Calculated properties

AuInGa in P4/nmm by DFT (r2SCAN) => Ga quadrupolar coupling constant CQ (absolute value) 1.14 MHz, frequency of the uppermost Ga NQR line 0.572 MHz
CuPb2P3 in Imm2 by DFT (r2SCAN) => bulk modulus K 62 GPa
La6CuTe2 in P-62m by r2SCAN+rVV10 => magnetic moment 0.06 μB per atom
Pb2CaB6O12 in R-3 by HSE06+BSE => binding energy E_bind of the lowest momentum-direct exciton 0.855 eV, refractive index n at 589 nm with electron-hole interaction 1.986
SrCa5S6 in C2/m, N on S's site, site 8j at 0.24 0.33 0.75, in the growth that favours it most by r2SCAN with HSE06 band edges => formation energy (EF = Eg/2) 1.37 eV
AgAuPbO₂ in No. 15 by DFT-LDA (remark: doubtful: it includes the strain energy of another functional's geometry) => formation enthalpy -0.60 eV per atom
KBS3 in P21/c by DFT (r2SCAN) => electron effective mass 3.00 m0
ZrW₂O₈ in No. 198, Va_O, 4a position with (x, y, z) = (0.48, 0.48, 0.48) by hybrid DFT (HSE06) (remark: further charges may be stable) => (2+/+) level relative to the valence band maximum 3.77 eV, (2+/+) level's depth below the conduction band minimum 1.42 eV, (+/0) level relative to the valence band maximum 4.22 eV, (+/0) level's depth below the conduction band minimum 0.96 eV
Cs₃Ag₃As₂ in No. 166 by DFT (r2SCAN) => r2SCAN band gap without spin-orbit coupling 1.66 eV
HfNb₃S₈ in No. 12 by DFT-LDA => formation enthalpy -1.50 eV per atom
α-Al₄SiC₄(101̄0) with a MAX-phase Zr₂InN(0001) overlayer by r2SCAN+rVV10 with HSE06 band edges (remark: this method failed a lab check: a barrier's change between two metals on one substrate) => electron Schottky barrier 0.19 eV, hole Schottky barrier 1.74 eV
CsDyS₄ in No. 125, N_S by r2SCAN+rVV10 with HSE06 band edges (remark: further charges may be stable; 4f levels left out) => (0/-) level relative to the valence band maximum 0.70 eV, (0/-) level's depth below the conduction band minimum 1.30 eV
antiferroelectric NH₄H₂PO₄ by hybrid DFT (HSE06) => calculated band-gap energy 7.16 eV; vs observed: NH4H2PO4 (I-42d): optical gap = 6.8 eV (approximate one-photon absorption edge)
Ni₃PtGe₄ in No. 6 by DFT (r2SCAN) => interband imaginary permittivity ε″ at 0.5 eV 52, interband imaginary permittivity ε″ at 0.75 eV 27, interband imaginary permittivity ε″ at 1 eV 22, interband imaginary permittivity ε″ at 1.25 eV 24, interband imaginary permittivity ε″ at 1.5 eV 24, interband imaginary permittivity ε″ at 2 eV 23
SbI₂Cl in No. 44 by r2SCAN+rVV10 shifted to the HSE06 gap => long-wavelength index of refraction 2.56, high-frequency dielectric constant 6.55, refractive index at 589 nm 2.92, static electronic birefringence 0.622, birefringence Δn at 589 nm 0.862, direct-transition absorption onset at α = 1 × 10⁴ cm⁻¹ 2.55 eV
Al₅C₃N in No. 194, for T = 600 K by DFT (r2SCAN) => phonon thermal conductivity 8.1 W/(m K), lattice thermal conductivity without isotope scattering 8.1 W/(m K), phonon thermal conductivity for a grain size of 100 nm 6.7 W/(m K), lattice thermal diffusivity (D_lat) 2.4 mm²/s, heat capacity at constant volume (Cv) 3.30 MJ/(m³ K), heat-capacity-weighted anharmonic linewidth (% of frequency) 3.9